Simulation summary

| Compound | Space group | Functional | 5p orbital population per Ba atom (occupied states) | Occupied Ba 5p band centre relative to the VBM [eV] | 5d orbital population per Nd atom (occupied states) | Occupied Nd 5d band centre relative to the VBM [eV] | 3d orbital population per Cu atom (occupied states) | Occupied Cu 3d band centre relative to the VBM [eV] |
|---|---|---|---|---|---|---|---|---|
| tetragonal Ba2NdCu2NbO8 | P4/mmm, #123 | r2SCAN+U | 5.9 | -11.05 | 1.3 | -2.82 | 9.2 | -3.55 |